Calculated properties

compound	space group	method	unscreened plasma frequency [eV]	v_F,rms [×10⁵ m/s]	product of electrical resistivity ρ and carrier mean free path λ [×10⁻¹⁶ Ω m²]	minimum plasma energy ħω_p [eV]	highest plasma frequency ω_p in any direction [eV]	best-axis ρλ [×10⁻¹⁶ Ω m²]
Sn6Ru3Sr	No. 63	r²SCAN	2.43	3.68	34.8	0.87	3.27	19.9
Ba6Pt3Au	P21/m	r²SCAN	1.63	2.48	49.6	1.38	1.85	40.8
Y6SbS5	C2/m	r²SCAN	3.81	5.52	20.0	3.37	4.05	18.4
MgSc2Y	No. 71	r²SCAN	2.12	1.85	21.9	2.04	2.26	20.2
Ir6CoB3	No. 11	r²SCAN	4.05	4.23	14.1	1.55	6.13	6.53
RhNi2Ge	No. 4	r²SCAN	2.67	1.99	16.1	2.38	3.06	13.6
SrCa2Ag2Sn2	R-3m	r²SCAN	1.15	3.33	132	1.04	1.21	124
NiMgCa	No. 62	r²SCAN	4.01	5.41	17.4	3.83	4.17	15.8
Rh12Mg2P7	No. 174	r²SCAN	2.05	2.32	31.9	1.52	2.81	17.4
Al5Ga3La2	No. 72	r²SCAN	4.22	5.27	16.0	3.90	4.64	12.4
Sr2Zn3Ga	Fmmm	r²SCAN	4.31	5.44	16.0	3.20	4.80	13.0
NiTi7C5	No. 63	r²SCAN	2.64	3.29	24.9	1.23	3.82	12.3
SnCu5Ge	No. 123	r²SCAN	7.53	10.6	9.45	6.38	8.05	8.32
Zr2MgSc2	No. 164	r²SCAN	2.47	2.85	24.5	0.84	2.97	17.2
Sr3Pt4In4	Immm	r²SCAN	3.85	5.71	20.0	3.29	4.37	14.8
Ca3ZnIn	Cmcm	r²SCAN	3.60	4.92	19.9	3.55	3.66	19.2